{"formula": "B19 PtMo", "xc": "BLYP", "enthalpy of formation [eV atom⁻¹]": -0.31}
{"formula": "Sn3In4Ba2Ge", "sg": "P-4m2, tetragonal", "xc": "r2SCAN", "enthalpy of formation [eV atom⁻¹]": -0.42}
{"formula": "AlDy2FrO5", "sg": "R32, rhombohedral", "xc": "r2SCAN+rVV10", "enthalpy of formation [eV atom⁻¹]": -3.38}
{"formula": "InSbSe2", "sg": "R-3m, rhombohedral", "xc": "PBEsol", "enthalpy of formation [eV atom⁻¹]": -0.30}